DFT results

Hf₂MoO₁₂P₂ (space group Pbcn) | DFT-r2SCAN | electron mass (along c): 1.3 m_e
K₁₀O₃I₄ (space group I4/mmm) | r2SCAN+rVV10 | electron mass (in the ab plane): 0.35 m_e | electron mass (along c): 0.39 m_e
TiSc₂Cs₂S₆ (space group C2/m) | r2SCAN+rVV10 | electron mass (along b): 0.88 m_e | electron mass (at 4° from the normal to the bc plane): 1.4 m_e | electron mass (at 4° from c): 3.8 m_e
ordered CdTe₀.₅S₀.₅ (space group P3m1) | r2SCAN+rVV10 | electron mass (in the ab plane): 0.14 m_e | electron mass (along c): 0.13 m_e
CuAcSrO₄ (space group Cmcm) | DFT-r2SCAN | electron mass (along a): 1.5 m_e | electron mass (along b): 1.9 m_e | electron mass (along c): 3.4 m_e
CeAgK₂Cl₈ (space group P1̄) | r2SCAN+rVV10 | electron mass (along [101]): 20 m_e
Rb3NaW2O8 (space group P-3m1) | DFT-r2SCAN | electron mass (in the ab plane): 0.59 m_e | electron mass (along c): 0.77 m_e
C₄H₆O₃ (space group P2₁/c) | r2SCAN+rVV10 | electron mass (at 2° from c): 1.9 m_e | electron mass (along b): 2.5 m_e | electron mass (at 2° from the normal to the bc plane): 5.1 m_e